Computed values

## Ni2GaAlSi (P3m1)
r²SCAN results
magnetic moment: 0.00 μB/formula unit

## Sc5NiPb3 (P63/mcm)
r²SCAN results
net moment per formula unit: 0.00 μB

## ZrFe6Ge4Si2 (P6/mmm)
LDA results
remark: doubtful
total spin moment per formula unit: 0.00 μB

## Ni6O5(OH)2 (R-3m)
r²SCAN+U+rVV10 results
net magnetic moment: 0.00 μB per formula unit

## SmCdSn (Pnma)
PBEsol results
remark: 4f moments left out
net moment per formula unit: 0.00 μB

## FeIn2S4 (I-42m)
TASK results
remark: other calculations of this phase find no net moment
total magnetic moment per formula unit: 4.00 μB

## α-SrTa2O6
r²SCAN+rVV10 results
total spin moment: 0.00 μB per formula unit

## RbV4O9 (Ama2)
r²SCAN results
remark: another spin order may be lower
total spin moment: 3.00 μB/formula unit

## CrCoP (Pnma)
HSE12 results
magnetic moment per formula unit: 4.00 μB

## YCu7O12 (Im-3)
r²SCAN results
magnetic moment: 0.00 μB/formula unit

## Sr2AlSbO6 (Fm-3m)
r²SCAN results
total spin moment: 0.00 μB/formula unit

## VF5 (R3c)
r²SCAN+rVV10 results
total magnetic moment: 0.00 μB per formula unit